Computed values

DFT (PBE) run on B1 GaN finished: volume of the conventional unit cell (8 atoms) = 78.03 Å³
DFT (PBEsol) run on CaMg2CdTe3Se (Fmm2) finished: unit cell volume (Z = 4) = 847.4 Å³
DFT (r2SCAN) run on Cs4BaSr3Sb3AsO12 (P3) finished: unit cell volume = 534.7 Å³, number of atoms in the cell = 24
DFT (PBEsol) run on rock-salt YSe (Fm-3m) finished: cell volume V = 184.3 Å³, number of formula units Z = 4, volume per atom = 23.04 Å³
DFT (PBEsol) run on MgHfYAg (P4mm) finished: conventional cell volume (4 atoms) = 89.21 Å³
BEEF-vdW run on Ra2YSbO6 (Fm-3m) finished: unit cell volume (40 atoms) = 637.7 Å³, volume per atom = 15.94 Å³
MACE-MPA-0 (machine-learned potential) run on Ni2Cu5 (Immm) finished: cell volume = 163.1 Å³, number of atoms in the cell = 14, volume per atom = 11.65 Å³
DFT (PBE) run on Cu2PdH2 (I4/mmm) finished: volume of the unit cell = 90.62 Å³, number of formula units Z = 2
vdW-DF-cx run on α′-Ag3In finished: unit cell volume = 72.67 Å³, number of formula units Z = 1
BEEF-vdW run on Ca2In (I4/mmm) finished: cell volume V (Z = 2) = 205.7 Å³
PET-OMAD-S (machine-learned potential) run on MgHfCu4 (F-43m) finished: conventional cell volume = 334.6 Å³, number of atoms in the cell = 24
DFT (r2SCAN) run on Y2Co3Al9 (Cmcm) finished: volume of the conventional unit cell = 868.6 Å³, number of formula units Z = 4
DFT (PBEsol) run on YAu3O6 (C2/m) finished: volume of the conventional unit cell = 278.4 Å³, number of atoms in the cell = 20
MACE-MPA-0 (machine-learned potential) run on TaNb2N3 (R32) finished: cell volume V (hexagonal axes) = 196.7 Å³, number of atoms in the cell = 18
DFT (PBEsol) run on Mg3Pt3Zn2 (Immm) finished: volume of the conventional unit cell (Z = 2) = 240.7 Å³
r2SCAN+rVV10 run on C12H25Cl3CuN4 (R3) finished: conventional cell volume (hexagonal axes) = 1143 Å³, number of atoms in the cell = 135
MACE-MPA-0 (machine-learned potential) run on Cd2Hg2SSe3 (Pm) finished: volume of the conventional unit cell = 237.1 Å³, number of atoms in the cell = 8
PET-OMat-S (machine-learned potential) run on TiIrCo2 (P4/mmm) finished: cell volume (4 atoms) = 50.04 Å³
DFT (r2SCAN) run on YCuAg (Cmcm) finished: volume of the unit cell (12 atoms) = 235.7 Å³
HSEsol run on Sb3AlNAs3 (Cm) finished: volume of the unit cell (Z = 2) = 386.6 Å³
r2SCAN+rVV10 run on TiCuSiAs (P4/nmm) finished: unit cell volume = 115.4 Å³, number of formula units Z = 2
DFT (PBEsol) run on In3P2As (P3m1) finished: unit cell volume (6 atoms) = 158.0 Å³
DFT (r2SCAN) run on TiNbCo6 (P4/mmm) finished: volume of the conventional unit cell (Z = 1) = 91.10 Å³
DFT (PBEsol) run on FeAuBi4 (P2/m) finished: unit-cell volume = 152.1 Å³, number of atoms in the cell = 6, volume per atom = 25.35 Å³
DFT-LDA run on TiMo3CN3 (Pm-3m) finished: unit cell volume = 77.22 Å³, number of atoms in the cell = 8
PET-MAD-S 1.6 (machine-learned potential) run on VSiC2 (P6_3mc) finished: unit cell volume (Z = 2) = 87.18 Å³
DFT (PBEsol) run on YCd2Ga2 (I4/mmm) finished: volume of the conventional unit cell (Z = 2) = 209.9 Å³
DFT (PBEsol) run on Ga3AlP3As (R3m) finished: cell volume (hexagonal axes) = 498.8 Å³, number of formula units Z = 3
DFT (PBEsol) run on La2CrNiO6 (Fm-3m) finished: unit cell volume (Z = 4) = 447.7 Å³
DFT (r2SCAN) run on Co3Au (P-3) finished: unit cell volume (48 atoms) = 604.3 Å³
DFT (r2SCAN) run on L21 Co2NbSn finished: unit cell volume (Z = 4) = 233.8 Å³, volume per atom = 14.61 Å³
DFT (r2SCAN) run on MgHg3STe3 (Pmm2) finished: cell volume = 256.5 Å³, number of formula units Z = 1, volume per atom = 32.07 Å³